Simulation summary

formula & symmetry & theory & result \\
\hline
CsRbAl$_2$Cl$_6$ & #216 & PBEsol & unit-cell volume 1096 Å³; number of formula units Z 4; volume per atom 27.40 Å³ \\
MgS & #186 & LDA & volume of the conventional unit cell (12 atoms) 269.7 Å³ \\